At the PBEsol with spin–orbit coupling level, rock salt HfN shows a (1/ρ)(dρ/dT) at 300 K of 0.42 % per K, an electrical resistivity at 77 K of 1.5 μΩ cm, a resistivity of a 8 nm nanowire along the most favorable of the three axes at 300 K of 17 μΩ cm, a current-weighted carrier mean free path ℓ (300 K) of 6.0 nm, a Drude lifetime τ$_D$ at T = 300 K of 5.1 fs and an electronic thermal conductivity LσT at 300 K (Wiedemann–Franz) of 64 W/(m K).

At the r2SCAN+rVV10 shifted to the HSE06 gap level, triclinic PdH$_2$I$_4$ in P$\bar{1}$, No. 2 shows a refractive index at 589 nm in a direction 35° from the b axis of 2.14, a refractive index n for 589 nm light polarised at 36° to the c axis of 2.72 and a refractive index at 589 nm for light polarized at 12° to a of 3.01.

According to r2SCAN+rVV10, Ni5SbSe2 in I4/mmm has a net spin moment of 0.00 μB/atom.

At the r2SCAN level, tetragonal ordered Zr$_{0.8}$Ti$_{0.2}$Rh in P4/mmm, No. 123 shows a shortest Ti–Rh bond length of 2.66 Å and a shortest Zr–Rh bond length of 2.81 Å.

At the r2SCAN with spin–orbit coupling level, electrons in 1T-TiS2 in P-3m1 (remark: The undoped crystal's own electrons and holes change the coefficient by 10 μV/K or more up to 10¹⁹ per cm³ at 300 K, up to 10²⁰ at 600 K and up to 10²¹ at 900 K, and the second set's often at heavier doping and lower temperature too. Those values, of which some even have their sign reversed, hang on the gap, and on giving electrons and holes the same relaxation time. r2SCAN usually makes a gap too narrow. HSE06 gives these bands a gap of 0.57 eV) shows a S (300 K, doping 1e+18 cm⁻³) of 46 μV/K, a S (300 K, doping 1e+19 cm⁻³) of -244 μV/K, a S (300 K, doping 1e+20 cm⁻³) of -194 μV/K and a S (300 K, doping 1e+21 cm⁻³) of -69 μV/K.

At the r2SCAN level, monoclinic Ba$_2$Pd$_6$AgGe in C2/m, No. 12 shows a worst-axis ρ$_{0λ}$ of 34.8 ×10⁻¹⁶ Ω m².

At the r2SCAN level, LaInO3 in P21/m (at 600 K) shows a lattice contribution to the thermal conductivity parallel to a of 2.9 W/(m K), a lattice thermal conductivity along the b axis of 4.3 W/(m K) and a lattice part of the thermal conductivity along c of 2.0 W/(m K).

According to rVV10, trigonal CaZn$_2$N$_2$ in P$\bar{3}$m1, No. 164 has a formation enthalpy of -0.47 eV/atom.